Calculated properties

[r²SCAN] AgLaZn₃ [#194]: electric field gradient Vzz at La = -0.82 ×10²¹ V/m², EFG asymmetry (La) = 0.00, magnitude of the La quadrupole coupling constant = 4.09 MHz, La NQR frequency ν_NQR (highest line) = 0.876 MHz, electric field gradient Vzz at Ag = -1.86 ×10²¹ V/m², EFG asymmetry (Ag) = 0.00
[r2SCAN+D3(BJ)] CdO₆Ta₂ [#44]: relative permittivity εr (electronic contribution, averaged over directions) = 5.142, zero-frequency electronic refractive index (directional average) = 2.268
[r²SCAN] FeNb₄Si [#97]: ΔHf = -0.32 eV atom⁻¹
[LDA] SnSi3CGe3 [Amm2], In substituting for Si (4-fold site), 1 in 12: average DOS within approximately ±0.4 eV of the Fermi level = 0.253 states/eV per atom
[r²SCAN] Ba₂Ca₂Mg [#139]: ΔHf = -0.01 eV atom⁻¹
[LDA] ordered ZnSe₀.₅Te₀.₅ [#122]: frequency of the lowest Γ-point optical mode (negative values denote imaginary frequencies) = 62.52 cm-1
[r2SCAN+rVV10 shifted to the HSE06 gap] BaFe2Se3 [Pmc21]: static index of refraction (electronic only) = 2.76, ion-clamped dielectric constant = 7.64, refractive index at 589 nm = 3.86, birefringence Δn at long wavelengths = 0.285, birefringence value (Δn) at λ = 589 nm = 1.285, E_onset (direct absorption, α = 1/μm) = 2.03 eV
[r²SCAN] Ca₆Ga₂O [#14]: electric field gradient Vzz at Ga = -2.39 ×10²¹ V/m², EFG asymmetry (Ga) = 0.86, magnitude of the Ga quadrupole coupling constant = 9.87 MHz, Ga NQR frequency ν_NQR (highest line) = 5.51 MHz, electric field gradient Vzz at O = -0.48 ×10²¹ V/m², EFG asymmetry (O) = 0.67
[r2SCAN+rVV10] Se₄SiSr₂ [#40]: effective mass of electrons = 0.54 m_0
[r2SCAN+rVV10] Ba₂BiPSn [#11]: interband imaginary permittivity ε″ at 3 eV = 12, interband imaginary permittivity ε″ at 5 eV = 7.3
[HSE06] HfAg2In [P2/m]: frequency of the lowest Γ-point optical mode (negative values denote imaginary frequencies) = 29.62 cm-1
[r²SCAN] Sc2MoRh9 [P4/mmm]: plasma energy = 4.80 eV, r.m.s. Fermi speed = 3.75 ×10⁵ m/s, λ × ρ0 = 9.17 ×10⁻¹⁶ Ω m², ωp,min = 4.25 eV, plasma frequency along the direction where it is highest = 5.06 eV, best-axis ρλ = 8.24 ×10⁻¹⁶ Ω m²
[r²SCAN] Lu₃Mg₂MnS₈ [#166]: resistivity × MFP, worst axis = 141 ×10⁻¹⁶ Ω m², current spin polarization = 100 %
[r2SCAN+rVV10] Cl₅HHgK₂ [#36]: shortest H–Cl distance = 1.38 angstrom, shortest Hg–Cl distance = 2.40 angstrom, shortest K–Cl distance = 3.07 angstrom
[r²SCAN] IrSi₂Ti₈ [#12]: density of states at the Fermi energy including spin-orbit interaction = 0.94 per eV per atom, cohesive energy with SOC = 5.32 eV atom⁻¹
[r²SCAN] Ti3CrIn2C2 [P3m1]: volume-normalised absorption cross-section of a small spherical particle in water over 400–700 nm = 13 μm²/μm³, volume-normalised absorption cross-section of a small spherical particle in water over 700–1350 nm = 4.6 μm²/μm³